Q: What does DFT-r2SCAN give for La₂Rh₂In₃ [C2/m]?
A: The energy above the ground-state hull is 56 meV/atom, the cohesive energy per atom is 4.44 eV per atom, the DOS at EF is 0.61 per eV per atom, the band value of the electronic specific heat coefficient is 10.01 mJ/(mol K²) and the crystal density is 8.38 g/cm^3.

Task: estimate the r2SCAN+U result for Rb2BaV3F12 [C2/m].
Answer: energy above the ground-state hull 21 meV/atom, DOS at EF 0.18 per eV per atom, band value of the electronic specific heat coefficient 7.6 mJ/(mol K²) and crystal density 3.89 g/cm^3

Q: What does DFT-r2SCAN give for ZrTa₃Ni₂ [Fmm2]?
A: The energy above the ground-state hull is 56 meV/atom, the cohesive energy per atom is 6.70 eV per atom, the DOS at EF is 0.99 per eV per atom, the band value of the electronic specific heat coefficient is 14.04 mJ/(mol K²), the crystal density is 12.97 g/cm^3 and the DFT+SOC formation energy is -0.231 eV per atom.

Q: What does DFT-r2SCAN give for LaGa₃Ge [Cmcm]?
A: The energy above the ground-state hull is 84 meV/atom, the cohesive energy per atom is 3.73 eV per atom, the DOS at EF is 0.36 per eV per atom, the band value of the electronic specific heat coefficient is 4.20 mJ/(mol K²) and the crystal density is 6.67 g/cm^3.

Q: What does DFT-r2SCAN give for CrBAsO [Pmc2₁]?
A: The energy above the ground-state hull is 591 meV/atom, the cohesive energy per atom is 4.54 eV per atom, the DOS at EF is 0.13 per eV per atom, the band value of the electronic specific heat coefficient is 1.24 mJ/(mol K²) and the crystal density is 5.29 g/cm^3.

Q: What does DFT-r2SCAN give for La₂PtAg₃ [Pmm2]?
A: The energy above the ground-state hull is 70 meV/atom, the cohesive energy per atom is 4.22 eV per atom, the DOS at EF is 0.75 per eV per atom, the band value of the electronic specific heat coefficient is 10.56 mJ/(mol K²), the crystal density is 9.08 g/cm^3 and the DFT+SOC formation energy is -0.521 eV per atom.

Task: estimate the DFT-r2SCAN result for Ca₃Y₂Mg₄ [P3̄m1].
Answer: energy above the ground-state hull 69 meV/atom, cohesive energy per atom 2.39 eV per atom, DOS at EF 0.91 per eV per atom, band value of the electronic specific heat coefficient 19.17 mJ/(mol K²) and crystal density 2.38 g/cm^3

Task: estimate the DFT-r2SCAN result for PdGe14Si17 [Pm].
Answer: energy above the ground-state hull 62 meV/atom, cohesive energy per atom 4.27 eV per atom, DOS at EF 0.09 per eV per atom, band value of the electronic specific heat coefficient 7.0 mJ/(mol K²) and crystal density 3.93 g/cm^3

Task: estimate the r2SCAN+rVV10 result for tantalum ditelluride (TaTe2) [Pnma].
Answer: energy above the ground-state hull 22 meV/atom, cohesive energy per atom 4.86 eV per atom, DOS at EF 0.45 per eV per atom, band value of the electronic specific heat coefficient 3.18 mJ/(mol K²), crystal density 9.02 g/cm^3 and DFT+SOC formation energy -0.408 eV per atom
In experiments on TaTe2 (phase not stated), the density is 9.4 g/cm³ (monoclinic).

Task: estimate the DFT-r2SCAN result for Ir₃Zn₈ [C2/m].
Answer: energy above the ground-state hull 50 meV/atom, cohesive energy per atom 3.25 eV per atom, DOS at EF 0.24 per eV per atom, band value of the electronic specific heat coefficient 6.1 mJ/(mol K²), crystal density 12.2 g/cm^3 and DFT+SOC formation energy -0.224 eV per atom

Q: What does r2SCAN+rVV10 give for RbU₂Se₅ [Immm]?
A: The energy above the ground-state hull is 7 meV/atom, the cohesive energy per atom is 4.77 eV per atom, the DOS at EF is 0.27 per eV per atom, the band value of the electronic specific heat coefficient is 5.04 mJ/(mol K²), the crystal density is 7.01 g/cm^3 and the DFT+SOC formation energy is -1.487 eV per atom.

Task: estimate the DFT-r2SCAN result for Rh2NiGa [Fm-3m].
Answer: energy above the ground-state hull 0.0 meV/atom, cohesive energy per atom 5.00 eV per atom, DOS at EF 0.84 per eV per atom, band value of the electronic specific heat coefficient 7.88 mJ/(mol K²) and crystal density 10.68 g/cm^3

Task: estimate the DFT-r2SCAN result for Fe₂Rh [I4/mmm].
Answer: energy above the ground-state hull 3 meV/atom, cohesive energy per atom 5.12 eV per atom, DOS at EF 0.50 per eV per atom, band value of the electronic specific heat coefficient 3.57 mJ/(mol K²) and crystal density 9.24 g/cm^3

Q: What does DFT-r2SCAN give for Lu₃Cu₃Ga₈ [Immm]?
A: The energy above the ground-state hull is 1 meV/atom, the cohesive energy per atom is 3.86 eV per atom, the DOS at EF is 0.29 per eV per atom, the band value of the electronic specific heat coefficient is 9.5 mJ/(mol K²) and the crystal density is 9.07 g/cm^3.

Q: What does DFT-r2SCAN give for Sr₃Ag₃Al₈ [Immm]?
A: The energy above the ground-state hull is 53 meV/atom, the cohesive energy per atom is 3.30 eV per atom, the DOS at EF is 0.33 per eV per atom, the band value of the electronic specific heat coefficient is 10.8 mJ/(mol K²) and the crystal density is 4.38 g/cm^3.

Task: estimate the r2SCAN+rVV10 result for La₄SbSeS₂ [P2/m].
Answer: energy above the ground-state hull 28 meV/atom, cohesive energy per atom 5.73 eV per atom, DOS at EF 0.44 per eV per atom, band value of the electronic specific heat coefficient 8.32 mJ/(mol K²), crystal density 6.02 g/cm^3 and DFT+SOC formation energy -2.159 eV per atom

Q: What does DFT-r2SCAN give for Zn₆As₅ [R3̄c]?
A: The energy above the ground-state hull is 59 meV/atom, the cohesive energy per atom is 2.27 eV per atom, the DOS at EF is 0.39 per eV per atom, the band value of the electronic specific heat coefficient is 10.2 mJ/(mol K²) and the crystal density is 6.03 g/cm^3.

Q: What does DFT-r2SCAN give for Ba₄Ge₅Si₂ [P2/m]?
A: The energy above the ground-state hull is 92 meV/atom, the cohesive energy per atom is 3.86 eV per atom, the DOS at EF is 0.39 per eV per atom, the band value of the electronic specific heat coefficient is 10.1 mJ/(mol K²) and the crystal density is 5.17 g/cm^3.

Task: estimate the DFT-r2SCAN result for BaPt4In6 [I-42m].
Answer: energy above the ground-state hull 25 meV/atom, cohesive energy per atom 4.24 eV per atom, DOS at EF 0.35 per eV per atom, band value of the electronic specific heat coefficient 9.0 mJ/(mol K²), crystal density 10.55 g/cm^3 and DFT+SOC formation energy -0.658 eV per atom

Q: What does DFT-r2SCAN give for LaYZn₂In₂ [P3̄m1]?
A: The energy above the ground-state hull is 27 meV/atom, the cohesive energy per atom is 3.20 eV per atom, the DOS at EF is 0.56 per eV per atom, the band value of the electronic specific heat coefficient is 7.86 mJ/(mol K²) and the crystal density is 6.70 g/cm^3.

Q: What does DFT-r2SCAN give for Sr₂Au₃Sn₅ [Ibam]?
A: The energy above the ground-state hull is 19 meV/atom, the cohesive energy per atom is 3.53 eV per atom, the DOS at EF is 0.37 per eV per atom, the band value of the electronic specific heat coefficient is 8.7 mJ/(mol K²), the crystal density is 8.59 g/cm^3 and the DFT+SOC formation energy is -0.526 eV per atom.

Task: estimate the DFT-r2SCAN result for MgHfPt₄Si₂ [Amm2].
Answer: energy above the ground-state hull 28 meV/atom, cohesive energy per atom 5.97 eV per atom, DOS at EF 0.22 per eV per atom, band value of the electronic specific heat coefficient 4.08 mJ/(mol K²), crystal density 13.7 g/cm^3 and DFT+SOC formation energy -0.930 eV per atom

Q: What does DFT-r2SCAN give for Zr₈C₃As₂N₃ [P3̄m1]?
A: The energy above the ground-state hull is 97 meV/atom, the cohesive energy per atom is 6.92 eV per atom, the DOS at EF is 0.21 per eV per atom, the band value of the electronic specific heat coefficient is 8.0 mJ/(mol K²) and the crystal density is 6.95 g/cm^3.

Task: estimate the DFT-r2SCAN result for ScFe10Si2 [Immm].
Answer: energy above the ground-state hull 31 meV/atom, cohesive energy per atom 4.81 eV per atom, DOS at EF 0.54 per eV per atom, band value of the electronic specific heat coefficient 16.6 mJ/(mol K²) and crystal density 6.74 g/cm^3